Simulation summary

r2SCAN predicts that rock-salt InAs (Fm-3m) has a volume of the conventional unit cell (8 atoms) of 183.5 Å³. PET-MAD-S 1.6 (machine-learned potential) gives PbMg$_{2}$Se$_{3}$ (lead magnesium selenide) (No. 164) a conventional cell volume of 140.4 Å³, a number of atoms in the cell of 6 and a volume per atom of 23.41 Å³.